{"formula": "Y2NiGa2", "sg": "C2/m", "xc": "r²SCAN", "energy above hull [meV/atom]": 20, "cohesive energy [eV/atom]": 4.39, "states at Fermi level [per eV per atom]": 0.54, "unenhanced Sommerfeld coefficient [mJ/(mol K²)]": 6.40, "density [g/cm³]": 6.12}